| crystal | symmetry | method | saturation magnetization [T] | degree of spin polarisation at the Fermi energy [%] |
|---|---|---|---|---|
| PtNi5Co2 | Immm, no. 71 | r²SCAN | 0.99 | -72 |